DFT results

Within HLE16, NiGeO3 (space group R3c) (remark: not the ground state) is found to have a total magnetization of 2.0 μB per formula unit.

Sm2Rh15 (space group R-3m) was studied in GGA-PBE (remark: 4f moments left out), where its total magnetization equals 0.00 μB per formula unit.

Within r²SCAN+U, ZnNi4O8 (space group R-3m) is found to have a total magnetization of 0.00 μB per formula unit.

Sr3NiTaO7 (space group Cmcm) was studied in r²SCAN+U (remark: the magnetic order is undecided), where its total magnetization equals 0.00 μB per formula unit.

Cs2ZrTi3O9 (space group P63/m) was studied in r²SCAN, where its total magnetization equals 0.00 μB per formula unit.

Within r²SCAN, Ag2PtF6 (space group P-3) is found to have a total magnetization of 0.00 μB per formula unit.

Cs3FeO(PO4) (space group Ama2) was studied in r²SCAN+U, where its total magnetization equals 0.00 μB per formula unit.

Within HSE, CuZn2Au3Si2Te8 (space group P2) is found to have a total magnetization of 0.00 μB per formula unit.

Within r²SCAN, Ruddlesden-Popper Sr2CoO4 is found to have a total magnetization of 2.2 μB per formula unit.

CaNiBi (space group P63/mmc) was studied in r²SCAN+rVV10, where its total magnetization equals 0.5 μB per formula unit.

Within r²SCAN, Li3CuTe2 (space group I-42d) is found to have a total magnetization of 0.00 μB per formula unit.

Rb3Tl2US6 (space group C2/m) was studied in r²SCAN+rVV10, where its total magnetization equals 0.92 μB per formula unit.